Within DFT-HSE06, Mg on Ga's site in zinc-blende GaAs in F-43m is found to have a total magnetic moment in charge state -1 of 0 μ_B.

Within DFT-HSE06, a pair made of titanium on the silicon site and a vacant carbon site in 4H-SiC in P63mc is found to have a total magnetic moment in charge state +2 of 0 μ_B, a total magnetic moment in charge state +1 of 1 μ_B, a total magnetic moment in charge state -1 of 1 μ_B and a total magnetic moment in charge state -2 of 0 μ_B.